Calculated properties

According to r²SCAN+U, tetragonal MgMn5O8 [I-4m2] (at 600 K) has a lattice thermal conductivity along the a axis of 7.9 W m⁻¹ K⁻¹, a κL,b of 7.9 W m⁻¹ K⁻¹ and a κph ∥ c of 4.2 W m⁻¹ K⁻¹.

At the r²SCAN level, TaIrSi [F-43m] shows a theoretical Eg (direct) of 1.73 eV and a theoretical band gap with SOC of 0.96 eV.

At the r²SCAN + spin-orbit coupling level, electrons in trigonal Bi2O2S [P-3m1] shows an absolute Seebeck coefficient S(T = 300 K) at doping level N = 1e+18 cm⁻³ of -435 uV/K, an absolute Seebeck coefficient S(T = 300 K) at doping level N = 1e+19 cm⁻³ of -250 uV/K, an absolute Seebeck coefficient S(T = 300 K) at doping level N = 1e+20 cm⁻³ of -152 uV/K and an absolute Seebeck coefficient S(T = 300 K) at doping level N = 1e+21 cm⁻³ of -71 uV/K.

At the r²SCAN with HSE06 band edges level, Al substituting for Mg in trigonal MgGeTeO6 [P-31c] (in equilibrium with the phases into which the crystal would decompose) (remark: further charges may be stable) shows an E_f(q = +1, EF = E_VBM) of -0.99 eV and an E_f(q = -1, EF = E_VBM) of 8.09 eV.

At the GW (G0W0@PBE) level, monoclinic CaBiS2Br [C2/m] shows a theoretical band gap of 3.04 eV.

According to r²SCAN with HSE06 band edges, O on As's site in Hf2RhIrAs2 [Pm] (site 1a at 0.88 0 0.63) (remark: further charges may be stable) has a number of singly occupied orbitals in the 0 charge state of 1 and a number of singly occupied orbitals in the -1 charge state of 0.00.

At the r²SCAN level, monoclinic Zn2MnPd2O8 [C2/m] shows a magnetic moment of 0.00 μ_B/atom.

According to r²SCAN, the (101) face of tetragonal In2MoO6 [P4_2/mnm] (outermost layer InO, subsurface O) has a direction-averaged surface stress (tensile positive) of -2.9 N/m.